{"compound": "NbIrCuAl", "space_group": "F-43m, no. 216", "method": "PET-OMAD-S (machine-learned potential)", "lowest zone-center optical phonon frequency (negative if imaginary) [1/cm]": 82.04}
{"compound": "CaCrF5", "space_group": "C2/c, no. 15", "method": "r2SCAN+U", "mean Ca on-site force constant [N/m]": 145, "mean Cr on-site force constant [N/m]": 465, "mean F on-site force constant [N/m]": 131}
{"compound": "Pd6Sn2Si", "space_group": "P-62m, no. 189", "system": "(10-10) slab, 18.0 Å film", "method": "OFR2", "work function [eV]": 4.5}
{"compound": "Mg2Pd3Zn6", "space_group": "P-1", "method": "r²SCAN", "shortest Zn–Zn bond length [Å]": 2.57, "shortest Pd–Zn bond length [Å]": 2.60, "shortest Mg–Zn bond length [Å]": 2.68}
{"compound": "Fr3Lu(PO4)2", "space_group": "P-3m1, no. 164", "system": "point defect Ca_Lu, in the growth that favours it most", "method": "r2SCAN with HSE06 band edges", "remark": "further charges may be stable", "formation energy ΔE_f with the Fermi level at the center of the bandgap [eV]": -0.56}
{"compound": "Zr2PdN", "space_group": "Cmcm, no. 63", "method": "r²SCAN", "bulk elastic modulus [GPa]": 184}
{"compound": "KNbO3/LaScO3 on a (001) NdScO3 substrate", "method": "a dielectric-dependent hybrid + SOC", "E_v(first layer) - E_v(second layer) [eV]": 0.172, "calculated band gap of the first layer [eV]": 2.856, "calculated band gap of the second layer [eV]": 6.184}
{"compound": "amorphous Nb0.5La0.27Al0.23Ox", "method": "r2SCAN+rVV10", "remark": "a learned potential made the glass", "Cahill-Watson-Pohl minimum thermal conductivity at T = 300 K [W/mK]": 0.88, "Cahill minimum lattice thermal conductivity κ_min at high temperature [W/mK]": 0.98, "longitudinal sound velocity [km s⁻¹]": 4.97, "shear wave speed [km s⁻¹]": 2.56}
{"compound": "Y4Cu2ZnAl", "space_group": "R-3m", "method": "r²SCAN", "volume-normalised absorption cross-section of a small spherical particle in water over 400–700 nm [μm²/μm³]": 18, "volume-normalised absorption cross-section of a small spherical particle in water over 700–1350 nm [μm²/μm³]": 8.5}
{"compound": "Zr8C4N3", "space_group": "C2/m, no. 12", "method": "r²SCAN", "Zr 4d PDOS at E_F (states/eV/Zr atom)": 0.35, "C 2p PDOS at E_F (states/eV/C atom)": 0.11, "N 2p PDOS at E_F (states/eV/N atom)": 0.088}
{"compound": "ytterbium difluoride (YbF2)", "space_group": "Fm-3m, no. 225", "method": "Boltzmann equation in r2SCAN", "fraction of the phonon thermal conductivity carried by interband tunneling at 300 K (r2SCAN BTE) [%]": 5.53, "average phonon linewidth-to-frequency ratio at 300 K from the Boltzmann transport equation with r2SCAN [%]": 4.80}
{"compound": "Mg2Nb2O7", "space_group": "C2/m, no. 12", "method": "r²SCAN", "stiffness matrix element C46 [GPa]": 2.2}
{"compound": "lanthanum oxide bromide (LaOBr)", "space_group": "P4/nmm, no. 129", "method": "r²SCAN", "κ_lat along the a axis at 300 K from the phonon Boltzmann equation in r2SCAN [W/mK]": 6.62, "κ_lat,b (300 K, BTE, r2SCAN) [W/mK]": 6.62, "κ_L along c at 300 K (r2SCAN-BTE) [W/mK]": 1.81, "phonon mean-free-path at a normalised accumulated thermal conductivity of 0.5 at 300 K (Peierls–Boltzmann equation, r²SCAN) [nm]": 20.1, "isotope-pure κ_ph at T = 300 K, averaged over directions (BTE, r2SCAN) [W/mK]": 5.04, "4ph share of heat-carrying phonon scattering at T = 300 K in r2SCAN [%]": 9.6}
{"compound": "BaLa2ZnS5", "space_group": "I4/mcm, no. 140", "system": "at 600 K", "method": "r²SCAN", "phonon thermal conductivity [W/mK]": 0.81, "lattice contribution to thermal conductivity in the isotopically pure limit [W/mK]": 0.81, "lattice thermal conductivity at a crystallite size of 100 nm [W/mK]": 0.73, "lattice thermal diffusivity α_L [mm²/s]": 0.48, "ρc_v [MJ/(m³ K)]": 1.67, "heat-capacity-weighted anharmonic linewidth (% of frequency)": 7.9}
{"compound": "KMnSb", "space_group": "P4/nmm, no. 129", "system": "at 300 K", "method": "r2SCAN+rVV10", "lattice thermal conductivity (κ_l) along [100] [W/mK]": 4.5, "lattice contribution to the b-axis thermal conductivity [W/mK]": 4.5, "c-axis lattice thermal conductivity [W/mK]": 1.6}
{"compound": "InAlSn", "space_group": "F-43m", "method": "r²SCAN", "reflection dip wavelength λ_dip [nm]": 440, "reflectivity at the dip wavelength [%]": 62}